First-principles data

At the r2SCAN, harmonic level, rhombohedral Al<sub>4</sub>Co<sub>2</sub>Mn (space group R-3m, rhombohedral) shows an upper limit of the r2SCAN phonon spectrum of 411 cm^-1, a DFT (r2SCAN) frequency of the lowest-lying period-doubling lattice mode (imaginary taken as negative) of 93 cm^-1, a r2SCAN first phonon gap ω<sub>top</sub>/ω<sub>bottom</sub> (no gap = 1) of 1 and a harmonic vibrational heat capacity per unit volume at 298 K calculated with r2SCAN of 2.724 MJ/(m³·K).

At the r2SCAN, harmonic level, orthorhombic NiErSi<sub>3</sub> (space group Cmmm, orthorhombic) shows an upper limit of the r2SCAN phonon spectrum of 485 cm^-1, a DFT (r2SCAN) frequency of the lowest-lying period-doubling lattice mode (imaginary taken as negative) of 53 cm^-1, a r2SCAN first phonon gap ω<sub>top</sub>/ω<sub>bottom</sub> (no gap = 1) of 1.03 and a harmonic vibrational heat capacity per unit volume at 298 K calculated with r2SCAN of 2.27 MJ/(m³·K).

At the r2SCAN, harmonic level, CeNiAl (space group P-62m) shows an upper limit of the r2SCAN phonon spectrum of 343 cm^-1, a DFT (r2SCAN) frequency of the lowest-lying period-doubling lattice mode (imaginary taken as negative) of 61 cm^-1, a r2SCAN first phonon gap ω<sub>top</sub>/ω<sub>bottom</sub> (no gap = 1) of 1.1, a one-dimensional root-mean-square displacement of nickel at 0 K from r2SCAN of 0.0485 Å, a r2SCAN Ni-projected mean phonon frequency ⟨ω⟩ of 133 cm^-1 and a mean force constant of Ni (r2SCAN) of 66 N/m.